Computed values

Formula; Space group; Method; Mean density of states in a window of roughly ±0.2 eV centred on E_F [states/eV per atom]
Hf2PdCu2; P4/mbm; r²SCAN+D3(BJ)-ATM; 0.694